HSEsol gives HfRuCoAl [F4̄3m, No. 216] a lowest optical phonon at the zone centre (negative if imaginary) of 211.9 cm⁻¹. HSE06 + SOC gives electron carriers in Y₂SiO₄Se [Pbcm, No. 57] a Seebeck coefficient at 900 K (doping 1e+18 per cm³) of -752 μV/K, a Seebeck coefficient at 900 K (doping 1e+19 per cm³) of -553 μV/K, a Seebeck coefficient at 900 K (doping 1e+20 per cm³) of -356 μV/K and a Seebeck coefficient at 900 K (doping 1e+21 per cm³) of -169 μV/K. r2SCAN predicts that the C-As pair (C_{Si}–As_{Si}) in low quartz (silica) (remark: the host may rearrange around As_Si–C_Si(-1)) has a transition level above valence band (+1/-1) of 3.02 eV. r2SCAN with HSE06 band edges gives a Sn-on-Te antisite defect (Sn_{Te}) in SnTe₃O₈ [Ia3̄, No. 206] (remark: further charges may be stable) a zero phonon line (hole capture at charge -1) of 2.49 eV, a relaxation energy (hole capture at charge -1) of 1.10 eV, a mean phonon energy (hole capture at charge -1) of 45 meV, a lower bound on the Huang Rhys factor (hole capture at charge -1) of 24.6, a classical barrier to nonradiative capture (hole capture at charge -1) of 0.44 eV and an emission peak if radiative (hole capture at charge -1) of 1.39 eV. r2SCAN gives LaPdPtSi [P4/nmm, No. 129] an interband ε2 (3 eV) of 10 and an interband ε2 (5 eV) of 8.6. r2SCAN gives La₂ZnIrO₆(010) [P2₁/c, No. 14] (terminated by a half layer of O over a half layer of O, La, O, ZnIr, O, La, 2 O, 2 O and La, from the bulk band edges) a surface ionization energy of 4.35 eV. PBEsol gives CdSc4C2S [P-6m2] a lowest optical phonon at the zone centre (negative if imaginary) of 52.41 cm⁻¹, a resistivity from phonons at 300 K (in the basal plane) of 66.33 μΩ cm, an electron-phonon coupling constant λ of 0.526 and an electrons' mean free path at 300 K of 2.877 nm. r2SCAN gives VWSi4 [C2/m] a permittivity at 633 nm (ε1) of 18 and a permittivity at 633 nm (ε2) of 8.5. r2SCAN predicts that FePbTeO₆ [P3̄1m, No. 162] has a density of 5.983 g/cm³, a mean distance to the nearest neighbour of 1.958 Å, a lattice constant a of 5.127 Å and a lattice constant c of 11.86 Å. r2SCAN+U and HSE06 gives KV(SO₄)₂ [C2/m, No. 12] a static dielectric constant of 6.8. LDA gives Ca₂ScAg₄Ge₃ [P4̄m2, No. 115] a density of states within about 0.2 eV of the Fermi level of 0.427 states/eV per atom. r2SCAN predicts that YHfFe₁₀ [Pmmm, No. 47] has a magnetisation of 1.60 T and a spin polarisation at Fermi level of -45 %. r2SCAN with HSE06 band edges predicts that a Co-for-Sr substitution (Co_{Sr}) in SrSi₇P₁₀ [P1, No. 1] (under the most favorable growth conditions for the defect) has a formation energy with Fermi level in mid gap of 3.20 eV. r2SCAN gives Ca₂Cr₂N₃ [C2/m, No. 12] a shear modulus of 66.5 GPa, a Young's modulus of 167 GPa, a Poisson ratio of 0.26, a density of 4.05 g/cm³, a hydrostatic bulk modulus of 115 GPa and a universal anisotropy index of 0.20. r2SCAN predicts that the (110) surface of ScZr2 [Cmcm] (ending in ScZr over 2 Zr) has a tensile surface stress averaged over directions of 2.5 N/m. r2SCAN gives Mg₇Rh₃ [C2/m, No. 12] a wavelength (dip in reflectance) of 420 nm and a reflectance (dip in reflectance) of 48 %. r2SCAN predicts that filled skutterudite CeFe₄P₁₂ [Im3̄, No. 204] (remark: without LO-TO splitting) has a highest zone-center phonon of 421 cm-1. r2SCAN+rVV10 gives Ba₂SnS₄(010) [P2₁/c, No. 14] (terminated by S over S, from the bulk band edges) a surface electron affinity of 3.55 eV. r2SCAN gives Ti₃Te [P2₁/m, No. 11] a calculated band gap with spin-orbit coupling of 0.00 eV. r2SCAN+U predicts that V₂SiO₄ [Fd3̄m, No. 227] has an electron effective mass of 1.40 m_e. HSE06 predicts that Sr₆MnIn(BO₃)₆ [P1̄, No. 2] has a calculated band gap of 3.02 eV. HSE06 predicts that NiMn₂O₆ [C2/m, No. 12] has a sizes of the largest moments within atomic spheres (Mn) of 2.67 μB. r2SCAN predicts that CaSiOSe₂ [P2₁2₁2₁, No. 19] has a volume of 22.1 Å³/atom. the Bethe-Salpeter equation (on r2SCAN's bands) gives Ca₂Sn₃O₈ [C2/m, No. 12] (gap: HSE06) a binding energy of the lowest singlet exciton by the Bethe-Salpeter equation of 0.517 eV, a height of the first bright exciton above the lowest singlet of 110 meV, a separation of the lowest singlet from the first that isn't dark of 110 meV, a total oscillator strength of the first bright exciton of 0.48 per nm³ and a best-polarised oscillator strength of the first bright exciton of 1.4 per nm³.